Computed values

tetragonal RhIn₃ in P4₂/mnm, at a pressure of 8 GPa
functional: PBEsol+DMFT
largest paramagnetic-state d-shell local moment at long times: 0.001 μB
maximum equal-time d-shell moment: 1.109 μB
QP mass enhancement: 1.031

orthorhombic WRuIr₂O₈ in Cmm2, uniaxially strained by +3% along [100]
functional: DFT-LDA
V/N: 10.6 Å^3/atom